trigonal Ti5Hg3Br10 (space group No. 156)
functional: rev-vdW-DF2
net magnetisation: 0.00 μB per formula unit

2H-SnS2
functional: r2SCAN+rVV10
net magnetisation: 0.00 μB per formula unit

CuCdMnF6 (space group P-31c)
functional: r2SCAN meta-GGA
remark: another spin order may be lower
net magnetisation: 4.00 μB per formula unit

trigonal Sn4Ni4Co3 (space group No. 156)
functional: DFT-LDA
net magnetisation: 0.00 μB per formula unit

monoclinic Y7LaO12 (space group No. 15)
functional: HSE06 hybrid DFT
net magnetisation: 0.00 μB per formula unit

cubic AlNi (space group No. 198)
functional: r2SCAN meta-GGA
net magnetisation: 0.00 μB per formula unit

cubic BiFePbSrO6 (space group No. 216)
functional: OFR2
remark: not the ground state
net magnetisation: 2.95 μB per formula unit

monoclinic SrSO4 (space group No. 14)
functional: r2SCAN+rVV10
net magnetisation: 0.00 μB per formula unit

orthorhombic VCa3O4 (space group No. 65)
functional: HSE06 hybrid DFT
remark: not the ground state
net magnetisation: 3.00 μB per formula unit

orthorhombic IrFe2 (space group No. 63)
functional: r2SCAN meta-GGA
net magnetisation: 7.0 μB per formula unit

monoclinic CoY6Te5 (space group No. 12)
functional: r2SCAN+rVV10
net magnetisation: 0.00 μB per formula unit

cubic FeNi7O8 (space group No. 225)
functional: r2SCAN+U
net magnetisation: 2.00 μB per formula unit

TiTcP (space group P-62m)
functional: DFT (PBE)
net magnetisation: 0.00 μB per formula unit

orthorhombic Ni2Fe (space group No. 69)
functional: DFT (PBEsol)
remark: another spin order may be lower
net magnetisation: 3.87 μB per formula unit

orthorhombic Co2Ta3SiB2 (space group No. 63)
functional: DFT (PBE)
net magnetisation: 0.00 μB per formula unit

rhombohedral Mn3Pb2O8 (space group No. 166)
functional: r2SCAN meta-GGA
remark: other calculations of this phase find no net moment
net magnetisation: 9.00 μB per formula unit

orthorhombic CBr3F (space group No. 62)
functional: r2SCAN+D4
net magnetisation: 0.00 μB per formula unit

tetragonal Pd5CoFe4 (space group No. 123)
functional: r2SCAN meta-GGA
remark: another spin order may be lower
net magnetisation: 16.13 μB per formula unit

trigonal AgTlSe2 (space group No. 162)
functional: RPBE
net magnetisation: 0.00 μB per formula unit

B2 CaCd (space group Pm-3m)
functional: r2SCAN meta-GGA
net magnetisation: 0.00 μB per formula unit

K2MoCl6 (space group Fm-3m)
functional: HSEsol
remark: other calculations of this phase find no net moment
net magnetisation: 2.00 μB per formula unit

monoclinic VMgBr4 (space group No. 10)
functional: HSE06+D3(BJ)
remark: other calculations of this phase find no net moment
net magnetisation: 3.0 μB per formula unit

CrSeBr (space group P3m1)
functional: HSEsol
net magnetisation: 3.0 μB per formula unit

monoclinic Ni2LiNaF6 (space group No. 7)
functional: r2SCAN meta-GGA
net magnetisation: 0.00 μB per formula unit

orthorhombic W2RbI2Br5 (space group No. 43)
functional: r2SCAN+U
net magnetisation: 0.00 μB per formula unit

rhombohedral NdLi4Te3 (space group No. 166)
functional: r2SCAN meta-GGA
remark: 4f moments left out
net magnetisation: 0.00 μB per formula unit

MnIr2Ga (space group Fm-3m)
functional: PBEsol+SOC
remark: other calculations of this phase find no net moment
net magnetisation: 3.99 μB per formula unit

cubic TlRh2Mg (space group No. 225)
functional: r2SCAN meta-GGA
net magnetisation: 0.00 μB per formula unit

tetragonal CuMn4Ge (space group No. 123)
functional: r2SCAN meta-GGA
net magnetisation: 0.00 μB per formula unit

monoclinic VNb16Ni7O48 (space group No. 5)
functional: r2SCAN+U
remark: the magnetic order is undecided
net magnetisation: 11.00 μB per formula unit

BaCrSb2 (space group I4/mmm)
functional: SCAN
remark: not the ground state
net magnetisation: 3.96 μB per formula unit

monoclinic W8BeMg15O40 (space group No. 8)
functional: r2SCANh
net magnetisation: 0.00 μB per formula unit